First-principles data

formula & symmetry & method & result \\
\hline
MnPd5Au2 & Pbam & r²SCAN + spin-orbit coupling & orbital moments (spins along c, Au) 0.008 μB; orbital moments (spins along b, Au) 0.008 μB \\
AlCr2VS6 & R3 & r²SCAN + spin-orbit coupling & orbital moments (spins along c, V) -0.019 μB; orbital moments (spins along a, V) -0.028 μB \\
Ti2V2In & I4/mmm & r²SCAN + spin-orbit coupling & orbital moments (spins along c, Ti) 0.000 μB; orbital moments (spins along c, V) -0.019 μB; orbital moments (spins along a, Ti) -0.003 μB; orbital moments (spins along a, V) -0.018 μB \\
AgNiS2 & R-3m & r²SCAN + spin-orbit coupling & orbital moments (spins along c, Ni) 0.037 μB; orbital moments (spins along c, S) -0.002 μB; orbital moments (spins along a, Ni) 0.038 μB; orbital moments (spins along a, S) 0.000 μB \\
CrH2F2 & C2/m & r²SCAN + spin-orbit coupling & orbital moments (spins along [−0.73 0 1], Cr) -0.033 μB \\
MgCoGa & I4mm & r²SCAN + spin-orbit coupling & orbital moments (spins along a, Co) 0.064 μB \\
Mg2FeCoGe2 & Ibam & r²SCAN + spin-orbit coupling & orbital moments (spins along c, Co) 0.083 μB; orbital moments (spins along a, Co) 0.065 μB \\
CoBe5 & F-43m & r²SCAN + spin-orbit coupling & orbital moments (spins along a, Co) 0.014 μB \\